Formula; Symmetry; Case; experiment; Theory; Remark; Result
Na2MnSnSe4 (sodium manganese tin selenide); I-4, no. 82; -; -; HSE06; -; calculated E_gap 2.21 eV
NiAuSn2; P-3m1; -; -; r2SCAN; -; "average Bader charge of Ni -0.32 e; average Bader charge of Au -0.80 e; average Bader charge of Sn 0.56 e"
GaAl3AsSb3; Amm2; at 1 GPa; -; PET-OMAD-S (machine-learned potential); -; lowest optical-branch frequency at the BZ center (negative for an imaginary mode) 43.73 cm⁻¹
NiCu4 intermetallic; R-3m, no. 166; -; -; r2SCAN; -; "orbital-resolved DOS at EF for Ni 3d (eV⁻¹ per Ni atom) 0.88; orbital-resolved DOS at EF for Cu 3d (eV⁻¹ per Cu atom) 0.098"
zinc metatitanate; Cmc2_1, no. 36; -; ZnTiO3 (R-3): band gap 3.06 eV; HSE06; -; calculated E_gap 4.07 eV
tetragonal sodium thiophosphate; P-42_1c, no. 114; p-type carriers; -; HSE06 + spin-orbit coupling; -; highest power factor normalised by the relaxation time at 300 K with a Seebeck coefficient of magnitude no less than 100 microvolts per K 13 ×10¹⁰ W/(m K² s)
Y4RuAg3; P4/mmm; -; -; r2SCAN; -; "C11 127 GPa; C12 55.5 GPa; C13 63.6 GPa; C33 107 GPa; C44 34.8 GPa; C66 30.5 GPa"
CsNdTe2 (cesium neodymium telluride); R-3m, no. 166; (10-11) facet, a half-occupied layer of Cs termination above Te, from the bulk band edges; -; HSE06; 4f levels left out; valence band maximum below the vacuum level 4.39 eV
NiIrVS4 (nickel iridium vanadium sulfide); Imma, no. 74; -; -; r2SCAN; -; D(EF) 0.53 per eV per atom
RbTaSi3O9; P-6c2; -; -; r2SCAN; -; "size of the Ta NMR quadrupolar coupling CQ 552 MHz; max. NQR freq. (Ta) 118 MHz; silicon electric field gradient (Vzz) 2.16 ×10²¹ V/m²; silicon electric field gradient (EFG) asymmetry parameter 0.17"
Cu2MgSiTe4; I-42m, no. 121; silicon on the magnesium site; -; r2SCAN+rVV10 with HSE06 band edges; further charges may be stable; "(2+/+) charge transition level above the VBM 0.40 eV; (2+/+) charge transition level below the CBM 1.16 eV; (+/0) charge transition level above the VBM 0.65 eV; (+/0) charge transition level below the CBM 0.92 eV"
Sb in place of Ge at the interface of NiGe(010) on Ge(001); -; 0.78×10¹⁴ per cm²; -; r2SCAN; "the Fermi level reaches a band edge; an idealized interface; this method failed its lab check"; electron Schottky barrier height shift, doped minus undoped -0.06 eV
cubic YB6(110)/hexagonal TaSi2(10-10) interface, lattice match 2; -; -; -; r2SCAN+rVV10; -; "work of separation 3.19 J/m²; minimum atom–atom distance between film and substrate 1.99 Å; work function of YB6 minus that of TaSi2 1.71 eV"
LaCoSb2 (lanthanum cobalt antimonide); P4/nmm, no. 129; -; -; mBEEF; -; magnetic moment per atom 0.34 μB per atom
α-aluminum oxide; -; calcium dopant on an aluminum site adjacent to an interstitial copper atom; -; HSE06; the host may rearrange around Ca_Al–Cu_i(-2); "metastable (-/2-) charge transition level above the VBM 6.96 eV; metastable (-/2-) charge transition level below the CBM 1.15 eV"
MgMnHfS4 (magnesium manganese hafnium sulfide); Imma, no. 74; -; -; r2SCAN; -; "magnesium electric field gradient (Vzz) -0.64 ×10²¹ V/m²; magnesium electric field gradient (EFG) asymmetry parameter 0.98; size of the Mg NMR quadrupolar coupling CQ 3.09 MHz; max. NQR freq. (Mg) 0.819 MHz; manganese electric field gradient (Vzz) 3.13 ×10²¹ V/m²; manganese electric field gradient (EFG) asymmetry parameter 0.11"